Computed values

With r2SCAN meta-GGA, we obtain for orthorhombic Pd2GeAs (space group No. 26) a dNN(Pd–As) of 2.50 Å and a dNN(Pd–Ge) of 2.51 Å.

With PET-OMat-S (machine-learned potential), we obtain for rhombohedral InCdSbTe (space group No. 160) a lowest optical phonon frequency at Γ (imaginary shown as negative) of 26.76 cm^-1.

Calculations on rhombohedral TlIF6 (space group No. 166) with r²SCAN shifted to the HSE06 gap yield an energy at which direct absorption first reaches 1 per micrometre of 4.82 eV, a theoretical absorption onset relative to the band gap of 0.39 eV, an energy at which direct absorption first reaches 10 per micrometre of 4.83 eV, a direct absorption coefficient at 589 nm of 0.00 per μm and an ideal solar cell efficiency for a 0.5 μm thick absorber with direct absorption only of 0.0 %.

With r²SCAN+U and HSE06, we obtain for monoclinic Mo2Ca3O7 (space group No. 9) a maximum e33 over all directions of 0.45 C/m2, a maximum d33 over all directions of 4.5 pC/N, a largest shear piezoelectric strain coefficient of 5.9 pC/N, a magnitude of the hydrostatic piezoelectric strain constant of 0.5 pC/N, a largest longitudinal piezoelectric voltage constant of 28.9 mV m/N and a maximum piezoelectric coupling k² for the thickness mode of 0.6 %.

Calculations on Sc5Pd4Au (space group P4/mmm) with r2SCAN meta-GGA yield an interband contribution to ε2 at 0.5 eV of 19, an interband contribution to ε2 at 0.75 eV of 11, an interband contribution to ε2 at 1 eV of 16, an interband contribution to ε2 at 1.25 eV of 8.3, an interband contribution to ε2 at 1.5 eV of 6.2 and an interband contribution to ε2 at 2 eV of 4.4.

Calculations on orthorhombic RuNiMg4La2 (space group No. 38) with r2SCAN meta-GGA yield a dNN(Mg–Ni) of 2.73 Å, a dNN(La–Ru) of 2.75 Å, a dNN(Mg–Ru) of 2.79 Å and a dNN(La–Ni) of 2.87 Å.

Calculations on orthorhombic Ga4Ba5Te4S7 (space group No. 44) with r²SCAN+rVV10 yield a pressure coefficient of the band gap dE_g/dP of 7.0 meV/GPa, a theoretical band gap volume deformation potential of -0.27 eV, a theoretical V(∂Eg^dir/∂V) of -0.27 eV and a bulk modulus B of 38.7 GPa.

Calculations on tetragonal MoSi2(001) on top of orthorhombic Ba5Sb4(001) with r²SCAN+rVV10 yield a d_min (film–substrate) of 2.72 Å and an interface dipole potential of 2.37 eV.

Calculations on trigonal MnNiMgF6 (space group No. 163) with r²SCAN+U yield an effective mass of holes in the a–b plane of 10 m₀ and a m*h,∥c of 4.3 m₀.

With DFT (PBEsol), we obtain for tetragonal Zn4NiCuPd6 (space group No. 139) an average DOS within approximately ±0.4 eV of the Fermi level of 0.612 states/eV per atom, a maximum zone-centre vibrational frequency of the computational cell of 235.2 cm^-1 and an enthalpy of mixing ΔH_mix from the P4/mmm end members Pd3CuZn2 and Pd3NiZn2 of -0.510 meV atom⁻¹.

With r2SCAN meta-GGA, we obtain for trigonal AgB (space group No. 164) a ρλ figure of merit for basal-plane transport of 6.770 10⁻¹⁶ Ω m² and a ρ × λ parallel to the c axis of 14.18 10⁻¹⁶ Ω m².

Calculations on orthorhombic Rh5Sc6 (space group No. 71) with r2SCAN meta-GGA (remark: metallic, and in good metals electrons carry most of the heat) yield a K/G of 2.55, a speed of longitudinal sound waves of 5.36 km/s, a transverse speed of sound of 2.72 km/s, a Debye sound velocity vD of 3.05 km/s, a Debye temperature θD of 347 K and a minimum lattice contribution to the thermal conductivity of 0.88 W m-1 K-1.

Calculations on rhombohedral LiBiC2O6 (space group No. 148) with HSE06 hybrid DFT yield a theoretical electronic band gap of 5.2 eV.

Calculations on monoclinic C6H5BrN2O (space group No. 14) with r²SCAN + SOC yield a spin splitting of the valence band of 0.00 meV, a valence-band spin-splitting constant of 0.00 eV Å, a CB spin splitting of 0.00 meV and a conduction band spin splitting parameter αc of 0.00 eV Å.

Calculations on orthorhombic WCa3N3 (space group No. 63) with r2SCAN meta-GGA yield a 3d-projected local density of states at the Fermi level per eV per calcium atom of 0.37, a 5d-projected local density of states at the Fermi level per eV per tungsten atom of 0.81 and a 2p-projected local density of states at the Fermi level per eV per nitrogen atom of 0.099.

Calculations on monoclinic Al2S2Se (space group No. 9) with r²SCAN+SOC (remark: doubtful) yield a me* of 0.54 m₀.

With r2SCAN meta-GGA, we obtain for Nb substituting for Co (6-fold site) in Hf4Co7Ge6 (space group Im-3m) (1 in 14) a lattice parameter along the a axis of 7.839 Å, a mean distance between the dopant and its 6 nearest neighbours of 2.587 Å and a ΔV/V (per-atom volumes) of 2.334 %.

Calculations on monoclinic SnHfCa2N4 (space group No. 10) (temp. 300 K) with r2SCAN meta-GGA yield a frequency at 50% cumulative lattice thermal conductivity of 86 cm^-1 and a frequency at 90% cumulative lattice thermal conductivity of 269 cm^-1.

With r2SCAN meta-GGA, we obtain for a (0 0 1)-oriented surface of monoclinic Bi7FeAl8B16O48 (space group No. 5) a surface formation energy of 0.9 J m⁻².

Calculations on orthorhombic Pt3Ti2 (space group No. 63) (uniaxial ε_[001] = +2.4%, ε⊥ = 0) with DFT (PBEsol) yield an average DOS within approximately ±0.2 eV of the Fermi level of 0.636 states/eV per atom, an E_strain of 8.274 meV atom⁻¹ and a longitudinal stress in uniaxial tension (+) or compression (−) of 7.429 GPa.

With r2SCAN meta-GGA, we obtain for cubic Ag2Pd6P (space group No. 225) an incompressibility of 149 GPa.

With r2SCAN meta-GGA, we obtain for rhombohedral ZnCdSeS (space group No. 160) (remark: signs depend on the cell's orientation) an ionic contribution to the electro-optic coefficient r33 of -0.36 pm/V, an ionic contribution to the electro-optic coefficient r22 of 0.91 pm/V, an ionic contribution to the electro-optic coefficient r51 of 0.60 pm/V and an ionic contribution to the electro-optic coefficient r13 of 0.27 pm/V.

Calculations on tetragonal SnRh5Ca2Si2 (space group No. 127) with r2SCAN meta-GGA yield an electronic density of states at the Fermi level N(EF) of 0.22 per eV per atom.

Calculations on monoclinic Mo2Ta5Ti5 (space group No. 12) with r2SCAN meta-GGA yield an interband contribution to ε2 at 3 eV of 18 and an interband contribution to ε2 at 5 eV of 14.